{"formula": "Ta3NbO20As4", "sg": "P4, #75", "xc": "r2SCAN", "magnetic moment [μB/atom]": 0.00}